DFT results

YNiTeO₆ (space group P-31c)
functional: DFT-r2SCAN
unit cell volume (18 atoms): 216.5 Å³
volume per atom: 12.03 Å³

IrAuSn4 (space group P4/mmm)
functional: GAM
unit cell volume (Z = 1): 148.7 Å³

Li₂O (space group P-62m)
functional: DFT-r2SCAN
unit cell volume: 67.23 Å³
number of formula units Z: 3

HfPt2Pb (space group P4/mmm)
functional: DFT-HSE06
volume of the unit cell: 75.86 Å³
number of formula units Z: 1
volume per atom: 18.96 Å³